Simulation summary

At the DFT-HSE06 level, Ca₅VO₆ (C2/m) shows a unit cell volume of 313.4 Å³ and a number of atoms in the cell of 24.

According to MACE-MPA-0 (machine-learned potential), Rb₂CoF₆ (Fm3̄m) has a unit cell volume of 663.5 Å³ and a number of formula units Z of 4.

At the DFT-PBEsol level, LaAgHgGa₂ (F222) shows a unit cell volume of 420.8 Å³, a number of formula units Z of 4 and a volume per atom of 21.04 Å³.

At the PET-OMat-S (machine-learned potential) level, MnGa2PO8 (Cmmm) shows a unit cell volume of 231.2 Å³ and a number of formula units Z of 2.

At the r²SCAN+U level, CaV₃O₄ (Pmma) shows a unit cell volume of 175.0 Å³ and a number of formula units Z of 2.

According to DFT-r2SCAN, Pd (palladium) has a unit cell volume of 59.95 Å³ and a number of atoms in the cell of 4.

At the DFT-r2SCAN level, LiTaIrAl (F4̄3m) shows a unit cell volume (16 atoms) of 230.1 Å³.

At the DFT-r2SCAN level, CaLa₂Ag₃ (P4/mmm) shows a unit cell volume (Z = 1) of 161.2 Å³ and a volume per atom of 26.87 Å³.

According to DFT-HSE06, ordered Si₀.₅Ge₀.₃₇₅Sn₀.₁₂₅ (P3m1) has a unit cell volume of 182.2 Å³, a number of atoms in the cell of 8 and a volume per atom of 22.78 Å³.

According to DFT-PBE, Ta₂VC₃ (P3̄m1) has a unit cell volume (Z = 1) of 63.24 Å³.

According to DFT-r2SCAN, Ta₄Mo₂Fe₇ (R3̄m) has a unit cell volume (hexagonal axes) of 544.4 Å³ and a number of formula units Z of 3.

At the DFT-r2SCAN level, Y₃AgN (Imma) shows a unit cell volume of 432.4 Å³ and a number of atoms in the cell of 20.

At the vdW-DF3-opt1 level, hexagonal molybdenum disilicide shows a unit cell volume of 121.4 Å³, a number of formula units Z of 3 and a volume per atom of 13.49 Å³.

According to PET-OMat-S (machine-learned potential), Mg2CdZnTe4 (P3m1) has a unit cell volume of 270.1 Å³ and a number of atoms in the cell of 8.

At the r²SCAN+D4 level, Bi₃(C₂O₄)₂Cl₅ (P1) shows a unit cell volume (20 atoms) of 350.8 Å³ and a volume per atom of 17.54 Å³.

At the r²SCAN+rVV10 level, In₁₂Sn₅Te₁₂ (I4̄3m) shows a unit cell volume of 2087 Å³ and a number of atoms in the cell of 58.